Simulation summary

Compound & Space group & Case & Theory & Remark & Result \\
\hline
amorphous Si-Al-O-N (cation ratio Si:Al = 79:21, N/(N+O) = 0.13) & - & - & r2SCAN+rVV10 & a learned potential made the glass; the cells have voids & vibrational entropy at 300 K 1.59 k_B per atom; zero-point vibrational energy (ZPVE) 103 meV atom⁻¹ \\
V2Mn3Si & R-3m & - & PBEsol+DMFT & - & linear specific heat coefficient γ 58.620 mJ/(mol K²) \\
Ca3BO3P & P63/mmc & - & r2SCAN meta-GGA & - & S_vib at 50 K 8.0 J/(mol K); S_vib at 100 K 41.6 J/(mol K); S_vib at 200 K 112.8 J/(mol K); S_vib at 298 K 168.8 J/(mol K); S_vib at 600 K 285.6 J/(mol K); S_vib at 1000 K 380.0 J/(mol K) \\
YIrZn11 & C2/m & - & r2SCAN meta-GGA & - & energy above the hull (EAH) 29 meV atom⁻¹; E_coh per atom 2.38 eV atom⁻¹; D(EF) 0.32 per eV per atom; γ_band 9.8 mJ/(mol K²); density 8.41 g/cm3; energy of formation including the spin-orbit interaction -0.266 eV atom⁻¹ \\
Ca6PdAg5 & Cmmm & - & r2SCAN meta-GGA & - & energy above the hull (EAH) 32 meV atom⁻¹; E_coh per atom 2.92 eV atom⁻¹; D(EF) 0.72 per eV per atom; γ_band 20.4 mJ/(mol K²); density 5.02 g/cm3 \\
NbTi2Sn2S10 & C2/m & sheet, 1 layer & PBEsol+DMFT & - & linear specific heat coefficient γ 6.30 mJ/(mol K²) \\
CaYMgAg & P4mm & - & r2SCAN meta-GGA & - & energy above the hull (EAH) 28 meV atom⁻¹; E_coh per atom 2.89 eV atom⁻¹; D(EF) 0.65 per eV per atom; γ_band 6.12 mJ/(mol K²); density 4.04 g/cm3 \\
Rh2IrSb & I4/mmm & - & PBEsol+DMFT & - & linear specific heat coefficient γ 17.832 mJ/(mol K²) \\
K3PaZr2Te6 & C2/m & - & r2SCAN+rVV10 & - & energy above the hull (EAH) 42 meV atom⁻¹; E_coh per atom 4.22 eV atom⁻¹; D(EF) 0.17 per eV per atom; γ_band 4.8 mJ/(mol K²); density 5.52 g/cm3; energy of formation including the spin-orbit interaction -1.162 eV atom⁻¹ \\
Rh12Hf4P & Im-3m & - & r2SCAN meta-GGA & - & energy above the hull (EAH) 0.0 meV atom⁻¹; E_coh per atom 6.38 eV atom⁻¹; D(EF) 0.74 per eV per atom; γ_band 29.6 mJ/(mol K²); density 12.84 g/cm3; energy of formation including the spin-orbit interaction -0.846 eV atom⁻¹ \\
LaIrGe3 & I4mm & - & PET-MAD, by thermodynamic integration & - & m.p. (universal ML force field) 1624 K; latent heat of fusion (universal MLIP) 155.0 kJ/mol; volume change on melting (universal potential) 9.2 % \\
TiCrIn2F8 & P-1 & - & r2SCAN+U+rVV10 & - & S_vib at 50 K 43 J/(mol K); S_vib at 100 K 116 J/(mol K); S_vib at 200 K 245 J/(mol K); S_vib at 298 K 341 J/(mol K); S_vib at 600 K 533 J/(mol K); S_vib at 1000 K 682 J/(mol K) \\
AuPt2Ti2 & P4/mbm & - & r2SCAN meta-GGA & - & energy above the hull (EAH) 53 meV atom⁻¹; E_coh per atom 5.65 eV atom⁻¹; D(EF) 0.70 per eV per atom; γ_band 8.25 mJ/(mol K²); density 13.87 g/cm3; energy of formation including the spin-orbit interaction -0.817 eV atom⁻¹ \\
(0001)-oriented CuNi3Co2 surface & P-3m1 & thickness t = 12.1 Å & PBEsol+DMFT & - & linear specific heat coefficient γ 141.18 mJ/(mol K²) \\
RhSn2 & I4/mcm & - & PBEsol+DMFT & - & linear specific heat coefficient γ 2.850 mJ/(mol K²) \\
SnHgEu & P63mc & - & r2SCAN meta-GGA & - & energy above the hull (EAH) 0.0 meV atom⁻¹; E_coh per atom 2.62 eV atom⁻¹; D(EF) 0.14 per eV per atom; γ_band 0.96 mJ/(mol K²); density 9.43 g/cm3; energy of formation including the spin-orbit interaction -0.690 eV atom⁻¹ \\
Pd4RhFe5 & P4/mmm & - & r2SCAN meta-GGA & - & energy above the hull (EAH) 46 meV atom⁻¹; E_coh per atom 4.63 eV atom⁻¹; D(EF) 0.69 per eV per atom; γ_band 16.3 mJ/(mol K²); density 9.80 g/cm3 \\
Cu3Pd2La2 & C2/m & - & r2SCAN meta-GGA & - & energy above the hull (EAH) 52 meV atom⁻¹; E_coh per atom 4.42 eV atom⁻¹; D(EF) 0.44 per eV per atom; γ_band 7.28 mJ/(mol K²); density 8.03 g/cm3 \\
SnNiAs & P21/c & - & r2SCAN meta-GGA & - & energy above the hull (EAH) 0.0 meV atom⁻¹; E_coh per atom 3.82 eV atom⁻¹; D(EF) 0.19 per eV per atom; γ_band 1.32 mJ/(mol K²); density 7.74 g/cm3; energy of formation including the spin-orbit interaction -0.227 eV atom⁻¹ \\
Ti5TaNb2 & Cm & - & r2SCAN meta-GGA & - & energy above the hull (EAH) 92 meV atom⁻¹; E_coh per atom 5.44 eV atom⁻¹; D(EF) 1.21 per eV per atom; γ_band 22.88 mJ/(mol K²); density 7.19 g/cm3; energy of formation including the spin-orbit interaction 0.088 eV atom⁻¹ \\
Sr2CoSe3O9 & P-1 & - & r2SCAN+U & - & S_vib at 50 K 36 J/(mol K); S_vib at 100 K 116 J/(mol K); S_vib at 200 K 255 J/(mol K); S_vib at 298 K 363 J/(mol K); S_vib at 600 K 590 J/(mol K); S_vib at 1000 K 771 J/(mol K) \\
NiZr6S2 & P-62m & - & r2SCAN meta-GGA & - & energy above the hull (EAH) 83 meV atom⁻¹; E_coh per atom 5.83 eV atom⁻¹; D(EF) 0.52 per eV per atom; γ_band 11.07 mJ/(mol K²); density 6.72 g/cm3 \\
Y3IrAg2 & P-3m1 & - & r2SCAN meta-GGA & - & energy above the hull (EAH) 12 meV atom⁻¹; E_coh per atom 4.74 eV atom⁻¹; D(EF) 0.68 per eV per atom; γ_band 9.54 mJ/(mol K²); density 8.39 g/cm3; energy of formation including the spin-orbit interaction -0.531 eV atom⁻¹ \\
DyMg3 & Fm-3m & - & r2SCAN, quasi-harmonic to first order, at constant pressure, with the electrons' part, if any & - & Cp(300 K) from r2SCAN 97.2 J/(mol K) \\